Formula & Space group & Method & Principal index of refraction at λ = 589 nm with vibration direction 19° from c & Refractive index for 589 nm light polarised parallel to the b-axis & Refractive index n at 30° from [100] (λ = 589 nm) \\
\hline
B3Ca4HoO10 & Cm & r2SCAN shifted to the HSE06 gap & 1.71 & 1.73 & 1.74 \\